Calculated properties

crystal, space group, system, functional, result
Mg2HgZnSe4, I-42m, -, r2SCAN+rVV10, "LTC in the direction of easiest heat flow at 300 K from the phonon Boltzmann equation at the r2SCAN level 2.50 W/m·K; κ_lat of a polycrystal with 50 nm grains normalised to the single-crystal value (vdW-corrected r2SCAN, T = 300 K) 54.4 %"
kesterite copper zinc tin sulfide, -, -, DFT (r2SCAN), LTC in the direction of easiest heat flow at 300 K from the phonon Boltzmann equation at the r2SCAN level 9.56 W/m·K
Li2CuVS4, P-42m, temperature: 300, DFT (r2SCAN), "LTC in the direction of easiest heat flow at 300 K from the phonon Boltzmann equation at the r2SCAN level 11.50 W/m·K; mean κ_lat at 300 K with no phonon–isotope scattering (r2SCAN phonon BTE) 6.01 W/m·K; 4-phonon to total scattering rate ratio for heat-carrying modes (phonon BTE, r2SCAN, 300 K) 22.7 %; MFP below which phonons contribute 50% of κ_lat at 300 K (r²SCAN, BTE) 47.7 nm; κ_L along a at 300 K (BTE, r2SCAN) 3.20 W/m·K; b-axis κ_l at T = 300 K obtained by solving the BTE with the r²SCAN functional 3.20 W/m·K"
ZrAuGa, F-43m, temperature: 300, DFT (r2SCAN), "LTC in the direction of easiest heat flow at 300 K from the phonon Boltzmann equation at the r2SCAN level 15.56 W/m·K; mean κ_lat at 300 K with no phonon–isotope scattering (r2SCAN phonon BTE) 15.76 W/m·K; 4-phonon to total scattering rate ratio for heat-carrying modes (phonon BTE, r2SCAN, 300 K) 5.9 %; MFP below which phonons contribute 50% of κ_lat at 300 K (r²SCAN, BTE) 193.8 nm; κ_L along a at 300 K (BTE, r2SCAN) 15.56 W/m·K; b-axis κ_l at T = 300 K obtained by solving the BTE with the r²SCAN functional 15.56 W/m·K"
K2MgS2, Ibam, temperature: 300, DFT (r2SCAN), "LTC in the direction of easiest heat flow at 300 K from the phonon Boltzmann equation at the r2SCAN level 2.25 W/m·K; mean κ_lat at 300 K with no phonon–isotope scattering (r2SCAN phonon BTE) 1.63 W/m·K; 4-phonon to total scattering rate ratio for heat-carrying modes (phonon BTE, r2SCAN, 300 K) 13.5 %; MFP below which phonons contribute 50% of κ_lat at 300 K (r²SCAN, BTE) 8.0 nm; κ_L along a at 300 K (BTE, r2SCAN) 1.44 W/m·K; b-axis κ_l at T = 300 K obtained by solving the BTE with the r²SCAN functional 1.16 W/m·K"
K2AuAl3Te6, C2/c, temperature: 300, DFT (r2SCAN), "LTC in the direction of easiest heat flow at 300 K from the phonon Boltzmann equation at the r2SCAN level 0.48 W/m·K; mean κ_lat at 300 K with no phonon–isotope scattering (r2SCAN phonon BTE) 0.38 W/m·K; 4-phonon to total scattering rate ratio for heat-carrying modes (phonon BTE, r2SCAN, 300 K) 18.2 %; MFP below which phonons contribute 50% of κ_lat at 300 K (r²SCAN, BTE) 22.0 nm; κ_L along a at 300 K (BTE, r2SCAN) 0.48 W/m·K; b-axis κ_l at T = 300 K obtained by solving the BTE with the r²SCAN functional 0.42 W/m·K"
RbTaTeO6, Imma, temperature: 300, DFT (r2SCAN), "LTC in the direction of easiest heat flow at 300 K from the phonon Boltzmann equation at the r2SCAN level 4.45 W/m·K; mean κ_lat at 300 K with no phonon–isotope scattering (r2SCAN phonon BTE) 3.59 W/m·K; 4-phonon to total scattering rate ratio for heat-carrying modes (phonon BTE, r2SCAN, 300 K) 14.5 %; MFP below which phonons contribute 50% of κ_lat at 300 K (r²SCAN, BTE) 7.3 nm; κ_L along a at 300 K (BTE, r2SCAN) 3.50 W/m·K; b-axis κ_l at T = 300 K obtained by solving the BTE with the r²SCAN functional 4.45 W/m·K"
AgCuZnSiTe4, I-4, -, r2SCAN+rVV10, LTC in the direction of easiest heat flow at 300 K from the phonon Boltzmann equation at the r2SCAN level 2.98 W/m·K